DFT results

When As2S9 in C2221 is calculated with r²SCAN+rVV10, the atomic volume is 26.6 Å^3/atom.